First-principles data

When selenium sitting on germanium or silicon sites where the SiO2 layer meets the underlying Si0.75Ge0.25(001) (sheet concentration of 1.66×10¹⁴ atoms/cm²) is calculated with r²SCAN (remark: another sort of site lies lower; energies inside the oxide are probably several eV too high; a lone dopant may differ; an idealized interface; this method failed its lab check), the energy of the Si-site substitutional defect in the first atomic layer on the Si0.75Ge0.25 side, relative to the primary interface site is 3.57 eV, the ΔE_site (O-substitutional, at interface, main interface site = 0) is -1.28 eV, the energy at the O site in bulk SiO2 relative to the main interface site is -1.19 eV and the energy at the Si site in bulk SiO2 relative to the main interface site is 7.75 eV.
When Co impurity at the Pt site of the PtSi(110)/Si(111) heterointerface (sheet concentration of 1.3×10¹⁴ atoms/cm²) is calculated with HSE (remark: an idealized interface; the same calculation in r2SCAN failed its lab check), the E(Pt site, 2nd PtSi atomic layer) − E(main interface site) is 0.00 eV and the energy at the Pt site in bulk PtSi relative to the main interface site is -0.36 eV.